DFT results

At the r²SCAN level, CaB$_{4}$ (Pnma, no. 62) shows a cell volume V (20 atoms) of 196.8 Å³.

According to GGA-PBEsol, ScCuO2 (C2/m) (remark: doubtful: it relaxed to a cell whose proportions differ from the given one's by over 8%) has a unit cell volume (8 atoms) of 100.8 Å³.

According to GGA-PBE, Co$_{7}$Mn (Cmm2, no. 35) has a unit-cell volume of 177.3 Å³ and a number of formula units Z of 2.

According to r²SCAN, PbRb$_{2}$F$_{6}$ (P$\bar{3}$m1, no. 164) has a volume of the conventional unit cell of 157.2 Å³ and a number of atoms in the cell of 9.

At the r²SCAN level, SnNiLi (P6$_{3}$/mmc, no. 194) shows a unit-cell volume of 90.90 Å³, a number of formula units Z of 2 and a volume per atom of 15.15 Å³.

At the PET-OMat-S (machine-learned potential) level, AuAgSn2 (P-3m1) shows a unit-cell volume of 96.49 Å³ and a number of formula units Z of 1.

At the GGA-PBEsol level, AcSCl (F$\bar{4}$3m, no. 216) shows a unit cell volume (Z = 4) of 336.6 Å³.

At the MACE-MPA-0 (machine-learned potential) level, InGa2As2Sb (Cm) shows a volume of the unit cell of 669.4 Å³, a number of atoms in the cell of 24 and a volume per atom of 27.89 Å³.

According to HISS, Mo2WAl9 (Fmmm) has a conventional cell volume of 708.9 Å³, a number of atoms in the cell of 48 and a volume per atom of 14.77 Å³.

According to MACE-MPA-0 (machine-learned potential), YSc$_{2}$N$_{3}$ (Immm, no. 71) has a unit cell volume of 152.4 Å³, a number of atoms in the cell of 12 and a volume per atom of 12.70 Å³.

At the CHGNet 0.3.0 (machine-learned potential) level, TiTaO4 (I-4m2) shows a unit cell volume of 150.4 Å³, a number of formula units Z of 2 and a volume per atom of 12.53 Å³.

At the r²SCAN level, SrCsAsO$_{3}$ (P2$_{1}$3, no. 198) shows a volume of the unit cell (Z = 4) of 540.5 Å³ and a volume per atom of 22.52 Å³.